Calculated properties

At the DFT (PBEsol) level, Ru3Mo2W3 [Pm] (P = 10 GPa) shows a DOS within ~0.2 eV of EF of 0.961 states/eV per atom. At the HSE06 hybrid DFT level, Ta14.4Si12.6Y4.6Ti3.5O44.8N20.1 glass (remark: a learned potential made the glass) shows a theoretical E_gap (incl. tail states) of 3.332 eV.